Simulation summary

| Crystal | Space group | System | Method | Remark | Result |
|---|---|---|---|---|---|
| TiS2 | R-3m | Ga on Ti's site, in the growth that favours it most | r2SCAN+rVV10 with HSE06 band edges | further charges may be stable | formation energy with Fermi level in mid gap 1.20 eV |
| LaLu3Se4F4 | Imm2 | - | DFT-r2SCAN | - | energy of formation -3.08 eV/atom |
| CaPd2Si2 | I4/mmm | - | DFT-r2SCAN | - | plasma energy 5.3 eV; root mean square Fermi speed 0.61 ×10⁶ m/s; states of both spins at Fermi level 0.50 per eV per atom; electron phonon coupling lambda 0.44; transport electron phonon coupling 0.48; phonon energy below which half of the transport coupling lies 14 meV |
| Fr5CuO2Te | P4/mmm | - | r2SCAN+rVV10 | - | nearest neighbours (Cu–O) 1.78 Å; nearest neighbours (Fr–O) 3.02 Å; nearest neighbours (Fr–Te) 4.02 Å |
| LiOH(001) (P4/nmm) on Ca4Bi2O(001) (I4/mmm) | - | - | r2SCAN+rVV10 | - | work of separation 0.543 J/m²; shortest distance across 2.45 Å; interface dipole -3.26 eV |
| K3CeAc2S6 | C2/m | - | DFT-HSE06 | - | calculated least direct gap 3.23 eV |
| Ta5Nb | Cmmm | - | DFT-r2SCAN | - | colour CIELAB (L*) 69; colour CIELAB (a*) 10; colour CIELAB (b*) -4; colour CIELAB (C*) 10 |
| pyrite iron disulfide | - | - | HSEsol | - | spin moment of Fe 0.00 μB |
| BaNd2MnS5 | I4/mcm | - | DFT-r2SCAN | - | rms displacement along one axis at 0 K (Ba) 0.043 Å; rms displacement along one axis at 0 K (Nd) 0.036 Å; rms displacement along one axis at 0 K (Mn) 0.046 Å; rms displacement along one axis at 0 K (S) 0.056 Å |
| AgAlSiSe4 | I-4 | holes | r2SCAN+SOC | - | Seebeck coefficient at 300 K (doping 1e+18 per cm³) 620 μV/K; Seebeck coefficient at 300 K (doping 1e+19 per cm³) 423 μV/K; Seebeck coefficient at 300 K (doping 1e+20 per cm³) 236 μV/K; Seebeck coefficient at 300 K (doping 1e+21 per cm³) 89 μV/K |
| LaAgCdAs2 | P3m1 | - | DFT-r2SCAN | - | electron density of states mass 0.23 m_e; effective density of conduction states at 300 K 2.7e+18 per cm³; distance to the next conduction band 0.81 eV; hole mass 0.33 m_e; hole density of states mass 0.69 m_e; effective density of valence states at 300 K 1.4e+19 per cm³ |
| CsCaCuBr4 | P21/m | - | DFT-r2SCAN | - | r2SCAN gap without the coupling 3.03 eV |
| Ta2RuTe4 | P-1 | - | DFT-HSE06 | - | calculated band gap with spin-orbit coupling 0.00 eV |
| 4H-silicon carbide | P63mc | complex of a C self-interstitial and F at an interstitial site | DFT-r2SCAN | - | binding energy (positive if they attract) (C_i(0) + F_i(-1) → C_i–F_i(-1)) 0.56 eV; binding energy (positive if they attract) (C_i(-1) + F_i(-1) → C_i–F_i(-2)) 0.43 eV; binding energy (positive if they attract) (C_i(-2) + F_i(-1) → C_i–F_i(-3)) 0.13 eV |
| ZnInGeAs3 | I-42d | (105) surface | DFT-r2SCAN | - | surface energy 0.69 J/m2 |
| Ca3Ni3Ga | Cmcm | - | DFT-r2SCAN | - | unscreened plasma energy of free electrons 3.28 eV; least unscreened plasma energy over polarisations 2.15 eV; lowest plasmon 11.44 eV; plasmonic quality −ε1/ε2 at 633 nm 0.37; sunlight absorbed by an opaque piece 40 %; daylight through a 10 nm film 34 % |
| BaAg2SiO3Se | Cmm2 | under biaxial strain of -2% in the (100) plane | DFT-HSE06 | - | longest distance from Ba to its first shell of neighbours 2.870 Å; strain normal to the (100) plane 1.893 % |
| Ti2Nb2C3 | C2/m | - | DFT-r2SCAN | - | quadrupole coupling size (Nb) 68.4 MHz; highest NQR line (Nb) 11.3 MHz |
| SrNiIrAs2 | I-4m2 | - | DFT-r2SCAN | - | electrons per atom (filled shells, As 4p) 3.9; band centre from the Fermi level (filled shells, As 4p) -4.36 eV |
| alpha-alumina | R-3c | complex of F incorporated on the O sublattice and F incorporated on the O sublattice | DFT-r2SCAN | - | binding energy (positive if they attract) (F_O(+1) + F_O(+1) → F_O–F_O(+2)) -0.41 eV; binding energy (positive if they attract) (F_O(-1) + F_O(+1) → F_O–F_O(0)) 1.39 eV; binding energy (positive if they attract) (F_O(-1) + F_O(-1) → F_O–F_O(-2)) 1.04 eV |
| ordered CsRbAgIn2.5Ga0.5Te6 | C2/c | temperature: 300 | DFT-r2SCAN | - | lattice thermal conductivity along c at 300 K by the Boltzmann equation in r2SCAN 0.18 W/(m K) |
| AgCu2SbTe4 | I-42m | - | r2SCAN+rVV10 | - | colour CIELAB (L*) 70; colour CIELAB (a*) -2; colour CIELAB (b*) 7; colour CIELAB (C*) 7 |
| hemisodium phosphate | P21/c | - | DFT-r2SCAN | - | elastic constant (C11) 36.0 GPa; elastic constant (C12) 19.3 GPa; elastic constant (C13) 22.8 GPa; elastic constant (C22) 55.2 GPa; elastic constant (C23) 27.5 GPa; elastic constant (C33) 46.5 GPa |
| Ag2SbS3 | Imm2 | - | r2SCAN+rVV10 | - | interband ε2 (0.5 eV) 11; interband ε2 (0.75 eV) 17; interband ε2 (1 eV) 9.0; interband ε2 (1.25 eV) 5.7; interband ε2 (1.5 eV) 3.5; interband ε2 (2 eV) 2.2 |
| Ir4Zn3Ga | I4/mmm | - | DFT-r2SCAN | - | unscreened plasma energy of free electrons 7.42 eV; least unscreened plasma energy over polarisations 7.35 eV; lowest plasmon 20.09 eV; sunlight absorbed by an opaque piece 35 %; daylight through a 10 nm film 38 %; width of hyperbolic range 0.00 eV |
| trirubidium hydrogen diselenate | C2/c | hole-type charge carriers | HSE06+SOC | The holes are so heavy that they may hop rather than move in bands, which the calculation assumes | Seebeck coefficient at 300 K (doping 1e+18 per cm³) 705 μV/K; Seebeck coefficient at 300 K (doping 1e+19 per cm³) 507 μV/K; Seebeck coefficient at 300 K (doping 1e+20 per cm³) 309 μV/K |
| W2FeB2 | P4/mbm | - | DFT-r2SCAN | - | net moment 0.00 μB/atom |
| Cu3GeO2(PO4)2 | P21/m | T/K = 300 | DFT-r2SCAN | - | median free path (heat carriers) 16 nm; median speed (heat carriers) 2.5 km/s |
| Cu2HgGeSe3S | Cm | - | HSE06+SOC | - | hole mass in the heaviest direction 1.2 m_e; hole density of states mass 0.63 m_e; effective density of valence states at 300 K 1.3e+19 per cm³ |
| Cs3Fe2F9 | P63/mmc | - | r2SCAN+U | - | shear modulus 12 GPa; Young's modulus 31 GPa |
| (0 0 1) iron fluorosulfate surface | C2/c | half a plane of Fe termination above O, from the bulk band edges | DFT-HSE06 | - | surface ionization energy 10.52 eV |
| SrPd4Zn8 | I4/mmm | - | DFT-r2SCAN | - | width of hyperbolic range 0.00 eV; mean interband ε2 from 800 to 2500 nm 32 |